Cu2TiF8 (P-1) by r2SCAN+U -> net moment per formula unit 0.00 μB
monoclinic Pb2Mn3(HPO4)2(PO4)2 (P2_1/c) by r2SCAN+U -> net moment per formula unit 0.00 μB
HfP2O6 (P21) by r²SCAN -> net moment per formula unit 0.00 μB
orthorhombic RbScF4 (Cmc2_1) by r²SCAN -> net moment per formula unit 0.00 μB